According to AMSET without the carriers' screening of phonons (r2SCAN's bands fitted to HSE06's, with spin-orbit coupling), Rb2Sn2O3 (R-3m, no. 166) has an AMSET electron drift mobility at T = 900 K of 9 cm² V⁻¹ s⁻¹, a maximum n-type power factor at 900 K (AMSET) of 6.2 μW/(cm K²), an n-type Seebeck coefficient S (10¹⁹ cm⁻³, 900 K, AMSET) of -367 μV K⁻¹, a peak dimensionless figure of merit for electron carriers at 900 K with an assumed phonon thermal conductivity κph of 0.36, a second-best-axis μn at 900 K computed with AMSET of 10 cm² V⁻¹ s⁻¹ and an intrinsic electron–polar-phonon scattering rate at 900 K of 352.7 per ps.